{"formula": "Sr2ZnSbP", "sg": "P21/m", "case": "substitutional lithium impurity at the zinc site (Li_{Zn})", "xc": "r2SCAN+rVV10 with HSE06 band edges", "(0/-1) charge transition level above the VBM [eV]": 0.01, "(0/-1) charge transition level below the CBM [eV]": 0.98}
{"formula": "MgO (001)/Ta (110) interface", "xc": "r2SCAN+rVV10", "remark": "this method failed a lab check: a work of adhesion's change between two substrates", "interfacial work of separation [J/m²]": 0.920, "adhesion energy Wad (capped at twice the metal's surface energy) [J/m²]": 0.923, "contact angle (CA) [degrees]": 133}
{"formula": "HfCrB4", "sg": "Pbam", "xc": "r2SCAN meta-GGA", "size of the Cr NMR quadrupolar coupling CQ [MHz]": 8.51, "highest nuclear quadrupole resonance frequency of chromium [MHz]": 4.75}
{"formula": "SrCo2GaN", "sg": "Cmcm", "xc": "r2SCAN meta-GGA", "shear modulus [GPa]": 57.2, "Young's modulus (Y) [GPa]": 143, "Poisson ratio": 0.25, "crystal density [g/cm^3]": 6.43, "bulk modulus [GPa]": 96.1, "AU": 0.38}